Calculated properties

Hg₅TeS₄ (space group No. 156); r2SCAN+rVV10; orbital-resolved DOS at E_F for Hg 5d (eV⁻¹ per Hg atom): 0.007; orbital-resolved DOS at E_F for Te 5s (eV⁻¹ per Te atom): 0.001; orbital-resolved DOS at E_F for Te 5p (eV⁻¹ per Te atom): 0.34; orbital-resolved DOS at E_F for S 3p (eV⁻¹ per S atom): 0.017
Ti₃Nb₂C₄ (space group No. 12); PBEsol; lowest zone-center optical phonon frequency (negative if imaginary): 173.4 cm-1